{"compound": "MnMo2O8", "space_group": "P-1", "method": "r²SCAN+U+rVV10", "manganese phonon band centre [1/cm]": 336, "molybdenum phonon band centre [1/cm]": 275, "oxygen phonon band centre [1/cm]": 471}
{"compound": "MgPb₂Cl₆", "space_group": "P4₂/mnm", "method": "r²SCAN+rVV10 shifted to the HSE06 gap", "photon energy hν at the 1 per micron onset of direct absorption [eV]": 4.85, "calculated absorption threshold measured from the band-gap energy [eV]": 0.32, "photon energy hν at the 10 per micron onset of direct absorption [eV]": 4.99, "direct-transition absorption coefficient α(589 nm) [per μm]": 0.00, "maximum theoretical PV efficiency for a 0.5-micrometer-thick absorber (direct absorption only) [%]": 0.0}
{"compound": "GaZrHf₄", "space_group": "C2/m", "method": "DFT (r2SCAN)", "real permittivity ε′ at 633 nm": -5.6, "ε″(633 nm)": 22}
{"compound": "YPS", "space_group": "Pnma", "system": "free holes", "method": "HSE06+SOC", "S at carrier concentration 1e+18 cm⁻³ and T = 900 K [μV K⁻¹]": -144, "S at carrier concentration 1e+19 cm⁻³ and T = 900 K [μV K⁻¹]": 484, "S at carrier concentration 1e+20 cm⁻³ and T = 900 K [μV K⁻¹]": 333, "S at carrier concentration 1e+21 cm⁻³ and T = 900 K [μV K⁻¹]": 152}
{"compound": "CoTiSi", "space_group": "Pnma", "method": "DFT (r2SCAN)", "modulus of the cobalt nuclear quadrupole coupling e²Qq/h [MHz]": 26.6, "highest nuclear quadrupole resonance frequency of cobalt [MHz]": 5.30, "EFG tensor eigenvalue V_zz for Si [×10²¹ V/m²]": -1.42, "Si-site field-gradient asymmetry parameter": 0.50}
{"compound": "rocksalt AgBr", "space_group": "Fm3̄m", "system": "on the r2SCAN structure", "method": "PBE0", "calculated VBM–CBM gap [eV]": 2.69, "lab value": "band gap = 2.7 eV (indirect)"}
{"compound": "SrPtAuBi2", "space_group": "P21/m", "method": "r²SCAN+rVV10", "real permittivity ε′ at 633 nm": 1.7, "ε″(633 nm)": 17}
{"compound": "NaCsS", "space_group": "P4/nmm", "system": "free holes", "method": "HSE06+SOC", "S at carrier concentration 1e+18 cm⁻³ and T = 600 K [μV K⁻¹]": 734, "S at carrier concentration 1e+19 cm⁻³ and T = 600 K [μV K⁻¹]": 536, "S at carrier concentration 1e+20 cm⁻³ and T = 600 K [μV K⁻¹]": 344, "S at carrier concentration 1e+21 cm⁻³ and T = 600 K [μV K⁻¹]": 187}